Computed values

Crystal, Symmetry, Functional, Remark, Result
tetragonal HfNb2N3, I4/mmm, SevenNet-0 (machine-learned potential), -, cell volume V (12 atoms) 137.6 Å³
rhombohedral In2Ga3P4Sb, R3m, MS-PBEl, doubtful: the cell isn't fully relaxed, cell volume (hexagonal axes) 736.7 Å³; number of formula units Z 3
monoclinic ZrTiS4, P2_1/m, PET-OMAD-S+D3(BJ) (machine-learned potential), -, conventional cell volume 208.4 Å³; number of formula units Z 2; volume per atom 17.37 Å³
tetragonal Sc2HfGa, P4/mmm, SG4, -, conventional cell volume (Z = 1) 81.71 Å³; volume per atom 20.43 Å³
triclinic Mn16GeSi15O48, P1, r2SCAN+U, -, unit cell volume (80 atoms) 921.6 Å³
K2Sb2STe2Se, P1, MS-B86bl, -, unit cell volume 325.6 Å³; number of atoms in the cell 8
MnFe2Ge, P4/mmm, r²SCAN, -, cell volume 49.55 Å³; number of formula units Z 1; volume per atom 12.39 Å³
orthorhombic Cs2RuO4, Pnma, r²SCAN, -, unit cell volume 635.0 Å³; number of atoms in the cell 28